Simulation summary

Task: estimate the r2SCAN+D3(BJ)-ATM result for K2NaAgO2 (P-4m2).
Answer: conventional cell volume (6 atoms) 98.67 Å³

Q: What does GGA-PBE give for AgInPI (R3m)?
A: The conventional cell volume (hexagonal axes, Z = 3) is 309.0 Å³ and the volume per atom is 25.75 Å³.

Task: estimate the HSE06+D3(BJ) result for TeSbI (P2_1/m).
Answer: unit-cell volume 205.6 Å³ and number of atoms in the cell 6

Task: estimate the r²SCAN result for W2CoIr (P4/mmm).
Answer: unit-cell volume (Z = 1) 56.20 Å³

Task: estimate the PET-OMat-S (machine-learned potential) result for Li2MgCdN2 (R3m).
Answer: unit cell volume (hexagonal axes) 210.7 Å³ and number of formula units Z 3

Task: estimate the SG4 result for BaBi (C2/m).
Answer: cell volume V (Z = 4) 322.3 Å³

Q: What does GGA-PBEsol give for Zr5Co2SiGe3 (P3m1)?
A: The cell volume V (11 atoms) is 199.7 Å³ and the volume per atom is 18.15 Å³.

Task: estimate the r2SCAN+rVV10 result for POCl3 (Pnma).
Answer: unit cell volume 470.8 Å³ and number of atoms in the cell 20

Q: What does LDA give for Nb3Ti3Ge2Si (P-62m)?
A: The unit-cell volume is 139.5 Å³ and the number of formula units Z is 1.

Task: estimate the GGA-PBEsol result for K2SBr3I3 (R3m).
Answer: volume of the unit cell (hexagonal axes, Z = 3) 905.1 Å³

Task: estimate the r²SCAN result for hcp Sc.
Answer: unit-cell volume 49.80 Å³, number of atoms in the cell 2 and volume per atom 24.90 Å³

Task: estimate the GGA-PBEsol result for Ruddlesden–Popper Sr3Ru2O7 (I4/mmm).
Answer: unit-cell volume (24 atoms) 309.1 Å³